With r2SCAN, we obtain for AgScP2O7 (space group C2) (at 300 K) a lattice thermal conductivity in 100 nm grains of 2.3 W/(m K), a lattice thermal diffusivity of 1.2 mm²/s and an isochoric heat capacity of 2.29 MJ/(m³ K).
Calculations on KBeP3O9 (space group P212121, no. 19) (T = 300 K) with r2SCAN yield a lattice thermal conductivity in 100 nm grains of 1.2 W/(m K) and an isochoric heat capacity of 1.84 MJ/(m³ K).